Calculated properties

Within TM, PSbZn (P3m1) is found to have a cell volume of 57.34 Å³ and a number of formula units Z of 1.

F6MgSi (Fm-3m) was studied in DFT (r2SCAN), where its cell volume equals 389.8 Å³ and its number of formula units Z equals 4.

CdHfO3 (C2/m) was studied in DFT (LDA), where its cell volume equals 267.6 Å³ and its number of atoms in the cell equals 20.

Within PET-MAD-S 1.6 (machine-learned potential), Ge (Ia-3) is found to have a cell volume of 339.3 Å³ and a number of atoms in the cell of 16.

Within DFT (r2SCAN), CaPt3As2 (Imma) is found to have a cell volume (Z = 4) of 446.4 Å³.

Hg3Te4Tl2 (C2/c) was studied in revPBE+D3, where its cell volume (36 atoms) equals 1116 Å³ and its volume per atom equals 30.99 Å³.

AuBa2Sb (R-3m) was studied in DFT-PBEsol, where its cell volume (hexagonal axes) equals 401.1 Å³ and its number of formula units Z equals 3.

TiWO5 (Pmm2) was studied in DFT (r2SCAN), where its cell volume (Z = 2) equals 184.2 Å³ and its volume per atom equals 13.16 Å³.

Within PET-OMat-S (machine-learned potential), FePb2Se2Te (P3m1) is found to have a cell volume (Z = 1) of 161.6 Å³.

AsGaGe8 (Imm2) was studied in DFT (r2SCAN), where its cell volume equals 457.8 Å³ and its number of atoms in the cell equals 20.

rock-salt PbS was studied in DFT-PBEsol, where its cell volume equals 205.7 Å³ and its number of atoms in the cell equals 8.

Within SevenNet-0 (machine-learned potential), CrGe2VZr2 (Immm) is found to have a cell volume of 200.7 Å³ and a number of atoms in the cell of 12.

HgINa2S (P4/mmm) was studied in PET-OMAD-S (machine-learned potential), where its cell volume (Z = 1) equals 148.1 Å³.

MgMn2Se3 (Cmcm) was studied in PET-OMat-S (machine-learned potential), where its cell volume (24 atoms) equals 492.9 Å³.

Within DFT (r2SCAN), B20Hg4Sc11 (P-3m1) is found to have a cell volume of 417.6 Å³, a number of formula units Z of 1 and a volume per atom of 11.93 Å³.

Within DFT-PBEsol, FeOF (Pmn21) is found to have a cell volume (Z = 2) of 64.03 Å³.

Within DFT-PBEsol, LiO3Ru (P21/c) is found to have a cell volume of 291.3 Å³, a number of atoms in the cell of 20 and a volume per atom of 14.56 Å³.

Rh4SbSn (Pmn21) was studied in DFT (r2SCAN), where its cell volume (12 atoms) equals 190.3 Å³.

Within r2SCAN+rVV10, C14H8O3 (C2/c) is found to have a cell volume (Z = 4) of 917.0 Å³.

α-BrNZr was studied in DFT (LDA), where its cell volume (Z = 2) equals 122.9 Å³ and its volume per atom equals 20.49 Å³.

F6HfK2 (P-62m) was studied in DFT (r2SCAN), where its cell volume equals 121.9 Å³, its number of atoms in the cell equals 9 and its volume per atom equals 13.54 Å³.

LiHg2TlS4 (I-42m) was studied in DFT (r2SCAN), where its cell volume equals 400.9 Å³ and its number of atoms in the cell equals 16.

Within DFT-PBEsol, GaAl2BN4 (Pm) is found to have a cell volume of 75.92 Å³ and a number of atoms in the cell of 8.

Within DFT-PBEsol, Hf2Mg3Pd3TiZr3 (Cmm2) (remark: doubtful: it relaxed to a cell whose proportions differ from the given one's by over 8%) is found to have a cell volume of 456.5 Å³ and a number of formula units Z of 2.